When PrMo2Si2C in P4/mmm is calculated with r2SCAN meta-GGA, the unscreened plasma energy of free electrons is 3.90 eV, the least unscreened plasma energy over polarisations is 3.69 eV, the lowest plasmon is 17.64 eV, the sunlight absorbed by an opaque piece is 45 %, the daylight through a 10 nm film is 25 % and the width of hyperbolic range is 0.00 eV. When CsRhIrSb2 in I-4m2 is calculated with r2SCAN+rVV10, the unscreened plasma energy of free electrons is 3.10 eV, the least unscreened plasma energy over polarisations is 1.70 eV, the lowest plasmon is 14.48 eV, the sunlight absorbed by an opaque piece is 60 %, the daylight through a 10 nm film is 30 % and the width of hyperbolic range is 0.00 eV. When Sr4In5Ge2 in P2/m is calculated with r2SCAN meta-GGA, the unscreened plasma energy of free electrons is 3.34 eV, the least unscreened plasma energy over polarisations is 2.87 eV, the lowest plasmon is 11.09 eV, the plasmonic quality −ε1/ε2 at 633 nm is 0.08, the sunlight absorbed by an opaque piece is 47 % and the daylight through a 10 nm film is 30 %. When Sr2Pd4Ge3Sb in P-4m2 is calculated with r2SCAN meta-GGA, the unscreened plasma energy of free electrons is 4.57 eV, the least unscreened plasma energy over polarisations is 2.59 eV, the lowest plasmon is 12.46 eV, the plasmonic quality −ε1/ε2 at 633 nm is 0.79, the sunlight absorbed by an opaque piece is 35 % and the daylight through a 10 nm film is 41 %. When LuNiC2 in Amm2 is calculated with r2SCAN meta-GGA, the unscreened plasma energy of free electrons is 3.39 eV, the least unscreened plasma energy over polarisations is 1.88 eV, the lowest plasmon is 17.69 eV, the interband onset is 0.51 eV, the sunlight absorbed by an opaque piece is 57 % and the daylight through a 10 nm film is 31 %. When VMnB in P-62m is calculated with r2SCAN meta-GGA, the unscreened plasma energy of free electrons is 2.32 eV, the least unscreened plasma energy over polarisations is 2.05 eV, the sunlight absorbed by an opaque piece is 39 %, the daylight through a 10 nm film is 11 %, the width of hyperbolic range is 0.00 eV and the mean interband ε2 from 800 to 2500 nm is 29. We ran r2SCAN meta-GGA on BaCuZnGe2 in I-4m2 and found that its unscreened plasma energy of free electrons is 4.53 eV, its least unscreened plasma energy over polarisations is 4.10 eV, its lowest plasmon is 12.47 eV, its sunlight absorbed by an opaque piece is 49 %, its daylight through a 10 nm film is 27 % and its width of hyperbolic range is 0.00 eV. When Zr2Nb2Pt in I4/mmm is calculated with r2SCAN meta-GGA, the unscreened plasma energy of free electrons is 4.80 eV, the least unscreened plasma energy over polarisations is 4.04 eV, the lowest plasmon is 10.89 eV, the plasmonic quality −ε1/ε2 at 633 nm is 0.32, the sunlight absorbed by an opaque piece is 35 % and the daylight through a 10 nm film is 17 %.